{"formula": "Cu3AgO2", "sg": "R-3m", "xc": "PBEsol", "cell volume (hexagonal axes, Z = 3) [Å³]": 247.8}
{"formula": "VTa2O6", "sg": "Pbcn", "xc": "r2SCAN", "cell volume (36 atoms) [Å³]": 413.6}
{"formula": "ThPr", "sg": "R-3m", "xc": "r2SCAN", "cell volume (hexagonal axes, 12 atoms) [Å³]": 410.5, "volume per atom [Å³]": 34.21}
{"formula": "CdAuSi8", "sg": "Cmmm", "xc": "PBE", "unit cell volume (20 atoms) [Å³]": 369.5, "volume per atom [Å³]": 18.47}
{"formula": "Ga2Zn3O6", "sg": "R3m", "xc": "r2SCAN+rVV10", "conventional cell volume (hexagonal axes) [Å³]": 361.6, "number of atoms in the cell": 33}
{"formula": "Al3La2C", "sg": "Imm2", "xc": "PET-OMAD-S (machine-learned potential)", "unit cell volume [Å³]": 248.4, "number of formula units Z": 2}
{"formula": "In2Au2Sb", "sg": "P3m1", "xc": "r2SCAN", "volume of the conventional unit cell (Z = 1) [Å³]": 122.6, "volume per atom [Å³]": 24.52}
{"formula": "GaAs", "sg": "P63/mmc", "xc": "PW91", "volume of the unit cell [Å³]": 79.55, "number of atoms in the cell": 4}
{"formula": "Cd4P2I3", "sg": "Pbca", "xc": "PBE", "unit-cell volume (Z = 8) [Å³]": 2182, "volume per atom [Å³]": 30.30}
{"formula": "C5Si9", "sg": "R3m", "xc": "PBEsol", "volume of the unit cell (hexagonal axes, Z = 3) [Å³]": 513.1}
{"formula": "Al3W6Nb2Ta", "sg": "Immm", "xc": "PET-OMAD-S (machine-learned potential)", "remark": "doubtful: it relaxed to a cell whose proportions differ from the given one's by over 8%", "unit-cell volume [Å³]": 381.8, "number of atoms in the cell": 24}
{"formula": "B2 MnNi", "sg": "Pm-3m", "xc": "SevenNet-0 (machine-learned potential)", "conventional cell volume (Z = 1) [Å³]": 24.80}
{"formula": "SnFeNbLi", "sg": "F-43m", "xc": "HSE06", "unit-cell volume (Z = 4) [Å³]": 224.4, "volume per atom [Å³]": 14.02}
{"formula": "full-Heusler TiRu2Ge", "xc": "HSE06", "cell volume V [Å³]": 217.4, "number of formula units Z": 4}
{"formula": "YK3F6", "sg": "P21/c", "xc": "PBE", "unit-cell volume (20 atoms) [Å³]": 390.0}
{"formula": "HgCd3Se4", "sg": "R3m", "xc": "LDA", "cell volume V (hexagonal axes) [Å³]": 664.5, "number of formula units Z": 3, "volume per atom [Å³]": 27.69}
{"formula": "GaBP2", "sg": "P-4m2", "xc": "PET-OMat-S (machine-learned potential)", "unit cell volume [Å³]": 63.68, "number of atoms in the cell": 4}
{"formula": "PbHgBeSe4", "sg": "I-4", "xc": "HSE06", "unit cell volume (Z = 2) [Å³]": 377.9, "volume per atom [Å³]": 27.00}
{"formula": "tetragonal SnSrO3", "sg": "I4/mcm", "xc": "r2SCANh", "conventional cell volume (20 atoms) [Å³]": 262.4}
{"formula": "MoSTe", "sg": "P63mc", "xc": "r2SCAN+D3(BJ)-ATM+SOC", "unit-cell volume [Å³]": 128.6, "number of formula units Z": 2, "volume per atom [Å³]": 21.43}
{"formula": "Mo3S5Te", "sg": "P31m", "xc": "LDA", "cell volume V [Å³]": 165.1, "number of formula units Z": 1}
{"formula": "Pd2OF3", "sg": "Pm", "xc": "r2SCAN", "cell volume V (6 atoms) [Å³]": 77.28}
{"formula": "Sc2P", "sg": "P4/nmm", "xc": "optB86b-vdW", "unit cell volume [Å³]": 109.3, "number of atoms in the cell": 6, "volume per atom [Å³]": 18.22}
{"formula": "Cu2SiSSe2", "sg": "Cmc21", "xc": "HSE06", "unit cell volume [Å³]": 475.6, "number of formula units Z": 4}